Calculated properties

Formula  Symmetry  Theory  Result
chalcopyrite LiGaTe2  I-42d  PET-MAD-S 1.6 (machine-learned potential)  unit-cell volume (Z = 4) 478.9 Å³
Bi1 F6 O2 V1  Amm2  r2SCAN+rVV10  unit-cell volume (Z = 2) 256.8 Å³
Li5 Zr2  R-3m  DFT-PBEsol  unit-cell volume (hexagonal axes, Z = 3) 402.9 Å³
Au1 Cl4 Na1  C2/c  DFT-PBEsol  unit-cell volume 617.1 Å³; number of formula units Z 4
Ga2 Sc1 Zn4  P2/m  DFT-PBEsol  unit-cell volume (Z = 1) 110.9 Å³
Al2GaP2As  P3m1  DFT (LDA)  unit-cell volume (Z = 1) 124.9 Å³
Ge1 Pb2 Se1 Te2  Imm2  DFT-HSE06  unit-cell volume 368.4 Å³; number of atoms in the cell 12; volume per atom 30.70 Å³
Cd2SnZnO4  Pm  MACE-MPA-0+D3(BJ) (machine-learned potential)  unit-cell volume 120.1 Å³; number of atoms in the cell 8
N3 Ti2 Zr1  I4/mmm  PET-OMAD-S (machine-learned potential)  unit-cell volume (Z = 2) 123.0 Å³
Cu1 Pd1  R-3m  DFT-r2SCAN  unit-cell volume (hexagonal axes) 80.49 Å³; number of formula units Z 3
cubic VFeSb  -  DFT-PBEsol  unit-cell volume 187.4 Å³; number of atoms in the cell 12
InGaPSb  P3m1  DFT-PBEsol  unit-cell volume (4 atoms) 107.9 Å³
B2 TiRu  -  DFT-PBEsol  unit-cell volume 28.24 Å³; number of formula units Z 1; volume per atom 14.12 Å³
Ag1 Al3 Ga2  C2/m  PET-OMAD-S (machine-learned potential)  unit-cell volume 396.3 Å³; number of atoms in the cell 24
Sb2 V1 Zr6  P-62m  DFT-r2SCAN  unit-cell volume (9 atoms) 196.7 Å³
Hg3STe2  P-3m1  DFT-PBEsol  unit-cell volume 148.8 Å³; number of formula units Z 1; volume per atom 24.80 Å³
Br2 Cu3 O4 Sr2  I4/mmm  DFT-PBEsol  unit-cell volume (22 atoms) 396.7 Å³
Cd3 O11 Rb1 V3  P2_1/c  DFT-r2SCAN  unit-cell volume (Z = 4) 1025 Å³
orthorhombic Ba2SiO4  -  DFT-PBEsol  unit-cell volume (28 atoms) 437.9 Å³
Al6 Lu1 Y2 Zn6  Fmmm  DFT-r2SCAN  unit-cell volume 1076 Å³; number of atoms in the cell 60
Hf3Zr  Imm2  DFT-r2SCAN  unit-cell volume 181.1 Å³; number of atoms in the cell 8; volume per atom 22.64 Å³
Cd4 S1 Te3  P3m1  MS1  unit-cell volume 261.3 Å³; number of atoms in the cell 8
Cr5 Li4 O16 Ti3  Cm  r2SCAN+U  unit-cell volume (56 atoms) 552.7 Å³
B3 H11 K2  Cm  DFT-PBE  unit-cell volume (32 atoms) 389.1 Å³; volume per atom 12.16 Å³
Ga1 Pd1 Y1  P-62m  PET-MAD-S 1.6 (machine-learned potential)  unit-cell volume (Z = 3) 176.3 Å³; volume per atom 19.59 Å³
Ge2 La1  I4/mmm  PET-OMat-S (machine-learned potential)  unit-cell volume 160.9 Å³; number of atoms in the cell 6
Fe2 O4 Si1  Pnma  PBE0  unit-cell volume (Z = 4) 307.4 Å³; volume per atom 10.98 Å³
Al1 In1 N4 Sc2  P2/m  DFT (LDA)  unit-cell volume 85.03 Å³; number of atoms in the cell 8
Al3 As2 Ga1 In2 P4  C2  r2SCAN+SOC  unit-cell volume 549.3 Å³; number of atoms in the cell 24
Al1 Cd1 Ga1 Te4  I-4  r2SCAN+rVV10  unit-cell volume 450.5 Å³; number of atoms in the cell 14; volume per atom 32.18 Å³
CoAl  R-3m  PW91  unit-cell volume (hexagonal axes, Z = 3) 69.77 Å³
Al1 Ca2 Mg1  P4/mmm  DFT-r2SCAN  unit-cell volume (4 atoms) 111.6 Å³